Simulation summary

When TlCdBr3(0 0 1) surface in Pnma (22.8-Å-thick slab) is calculated with HISS, the surface ionization potential is 7.2 eV.
We ran r²SCAN on chalcopyrite MgSiN2 in I-42d (at 300 K) and found that its median heat-carrier MFP is 120 nm, its median velocity of the phonons responsible for heat conduction is 5.9 km s⁻¹ and its median lifetime of heat-carrying phonons is 18 ps.
When the (010) surface of MnTaV2O8 in Cmmm (ending in 2 O over MnTaV2O4) is calculated with r²SCAN, the average surface stress (fxx + fyy)/2 (positive in tension) is 1.6 N/m.
When Y2Ni3IrGe4 in P-4m2 is calculated with r²SCAN, the plasma frequency ωp is 3.43 eV, the RMS Fermi velocity is 4.00 ×10⁵ m/s, the ρλ is 18.1 ×10⁻¹⁶ Ω m², the minimum unscreened plasma frequency is 2.76 eV, the max. plasma freq. is 3.72 eV and the ρ0λ along the best axis is 15.5 ×10⁻¹⁶ Ω m².
When Fe4O3F5 in Cmcm is calculated with r²SCAN+U and HSE06, the highest LO frequency of the IR-active modes is 766 1/cm.
When LaRhS3 in Pnma is calculated with r²SCAN, the volume is 20 Å³ per atom.
When Ba2LuO4(1 0 1) surface in I4/mmm (O-terminated, with Ba beneath) is calculated with r²SCAN, the work function Φ is 4.6 eV.
When YTa6Sn6 in P6/mmm is calculated with r²SCAN, the R(450 nm) is 46 %, the R(550 nm) is 49 %, the R(633 nm) is 52 % and the R(650 nm) is 53 %.
We ran r²SCAN+D3(BJ)-ATM on the (0 1 0) facet of SnO (tin monoxide) in P212121 (8.2-Å-thick slab) and found that its surface ionization potential is 5.4 eV. In experiments on SnO (P4/nmm), the surface ionisation energy is 4.65 eV (film, p-type, measured in air, photoelectron spectroscopy in air).
We ran r²SCAN on RbCaAg2Te4 in I4mm and found that its heat of formation is -0.8 eV per atom.
We ran r²SCAN+rVV10 on AgSn2Bi in R-3m and found that its density of states at the Fermi level is 0.47 per eV per atom.
When ScFe4P2 in P42/mnm is calculated with r²SCAN, the density of states at the Fermi level is 0.62 per eV per atom.